Calculated properties

We ran SevenNet-0 (machine-learned potential) on YCu2AlCd in I4mm (at 5 GPa) (remark: doubtful: it relaxed to a cell whose proportions differ from the given one's by over 8%) and found that its V/N is 17 A^3/atom. We ran DFT (r2SCAN) on Ba3Ca3S5 in Cm, no. 8 (1/1 superlattice) and found that its V/N is 30 A^3/atom.